MEAM (force field) gives Co3Ni (I4/mmm) a bulk modulus of 206 GPa. r²SCAN gives beta-K2SO4-type thallium selenate a theoretical band gap of 3.82 eV.